Task: estimate the r²SCAN+rVV10 result for YPtP in P6_3/mmc.
Answer: ΔE_f -1.51 eV atom⁻¹

Task: estimate the HSE06 hybrid DFT result for molybdenum(V) oxide (Mo2O5) in C2/c.
Answer: computed energy band gap 1.19 eV

Task: estimate the DFT (PBEsol) result for cubic Laves phase LaPt2.
Answer: bulk elastic modulus 166 GPa

Task: estimate the r²SCAN+rVV10 result for SrMgZnTe in F-43m.
Answer: solar absorptivity of a planar surface 42 %, plasmonic quality factor −ε_1/ε_2 at 633 nm 0.20, reflectance R at λ = 633 nm 39 %, daylight transmittance at a film thickness of 10 nm 41 % and variation of reflectance R with polarisation at 633 nm 0 points

Q: What does r2SCAN meta-GGA give for AlBPSb in P3m1 (+2.4% strain along the [0001] axis, no transverse cell relaxation)?
A: The computed energy band gap is 0.77 eV.

Task: estimate the DFT (PBE) result for natisite-type lithium vanadyl silicate.
Answer: computed min. direct gap 1.10 eV

Task: estimate the r2SCAN meta-GGA result for L21 Co2MnGa.
Answer: maximum atomic magnetic moment μ_max 2.95 Bohr magnetons, μ_0M_s 1.12 T, modulus of the electron spin polarization P(E_F) 20 % and energy advantage of parallel spin alignment over the best alternative arrangement 26 meV per magnetic atom
In the lab, it shows an ordered moment of 3 μB (L21, for Mn) and a saturation moment per atom of 1.01 μB (cubic Heusler).

Q: What does DFT-LDA give for 1T-titanium ditelluride in P-3m1?
A: The mass density is 6.82 g/cm^3 and the electronic DOS g(E_F) is 0.50 per eV per atom.
In the lab, it shows a density of 6.28 g/cm³.

Q: What does r²SCAN+rVV10 give for KBrCl2 in Pnma?
A: The mass density is 2.85 g/cm^3, the E_hull (compound itself excluded from the hull) is -56 meV atom⁻¹ and the crystal binding energy relative to isolated atoms is 2.53 eV atom⁻¹.

Task: estimate the r²SCAN+rVV10 result for K2HgSe2 in C2/m.
Answer: ΔE_f -0.98 eV atom⁻¹

Task: estimate the DFT (PBEsol) result for TiSiC2 in P-4m2 (under biaxial strain of -0.8% in the (110) plane).
Answer: ε_⊥ (normal to the (110) plane) 1.103 %

Q: What does evGW0 from r²SCAN give for Sr2H3Br in P-3m1?
A: The evGW0 direct band gap is 4.32 eV.

Q: What does r2SCAN meta-GGA give for chalcopyrite zinc tin nitride?
A: The volume is 13.5 A^3/atom.

Task: estimate the r2SCAN meta-GGA result for KLa2CuS4 in C2/m.
Answer: ΔE_f -1.90 eV atom⁻¹

Q: What does r2SCAN meta-GGA give for ordered Hf0.5Zr0.5OF2 in Imm2?
A: The total magnetic moment per atom is 0.00 μB per atom.

Q: What does r²SCAN+D4 give for hafnium nitride iodide (HfNI) in Cmcm?
A: The lowest zone-center optical phonon frequency is 34 1/cm and the maximum zone-center phonon frequency with LO-TO splitting is 670 1/cm.